{"formula": "Mg7Nb18O36", "sg": "#6", "xc": "DFT (PBEsol)", "Wulff-averaged surface energy [J m-2]": 0.92, "Wulff area ratio A_{hkl}/A_total for the dominant form [%]": 60, "degree of flatness of the equilibrium particle shape": 3.14, "particle elongation (Gibbs–Wulff construction)": 1.06, "Wadell sphericity of the Wulff polyhedron": 0.73, "formation energy E_f of 5 nm NPs [eV per atom]": -2.448}